DFT results

[HSE06 with r²SCAN's spin-orbit shift] vertical SnS/ZrSSe heterostructure of monolayers: computed bandgap of ZrSSe = 1.38 eV, computed bandgap of SnS = 2.13 eV
[r²SCAN+rVV10 with HSE06 band edges] monoclinic Al2 Ga1 Sb3 (Cc), Si at the Al position, 4a site (-0.0, 0.25, 0.5), most favorable growth conditions for the defect: defect formation energy with E_F halfway between the VBM and CBM = 0.91 eV
[SevenNet-0 (machine-learned potential)] TiNbNi (Ima2): softest optical mode frequency at q = 0 (negative if unstable) = 89.22 cm^-1
[HSE] SiGe(110) [F-43m]/AlInP2(112) [P-4m2] [zincblende (110)] heterojunction, fit 2 (remark: not checked against measurements): valence band lineup (SiGe measured from AlInP2) = 0.90 eV, conduction band lineup (SiGe measured from AlInP2) = -0.26 eV